DFT results

[r²SCAN] Al2O3: α-Al2O3 with 1 C and 2 Ga added, and 1 Al and 1 O removed, in charge state −1, structure 8789d1: energy referenced to the starting point = -2.22 eV
[an independent-particle absorption spectrum (r2SCAN+rVV10, shifted to G0W0's gap)] zincblende SiSn: Δn at 1064 nm = 0.000, RI at 1064 nm = 3.93, computed energy of the absorption threshold above the fundamental gap = 0.33 eV
[HSEsol] Ga2Te3 [Cc]: enthalpy of formation = -0.40 eV atom⁻¹; vs expt.: Ga2Te3 (F-43m): formation enthalpy -199 kJ/mol (298 K, calorimetry)
[r²SCAN] Fe₄LuTa [F4̄3m, No. 216]: theoretical density = 11.09 g/cm^3, energy relative to the most stable decomposition products = 23 meV per atom, atomisation energy per atom = 5.21 eV atom⁻¹, density of states at the Fermi energy = 0.53 per eV per atom